Simulation summary

Q: What does DFT (PBEsol) give for AlGa₂N₂P in No. 44 ((001) plane strained biaxially by +0.8%)?
A: The largest P–ligand distance in the first coordination shell is 2.317 Å and the lattice strain Δd/d0 of the (001) planes is -0.883 %.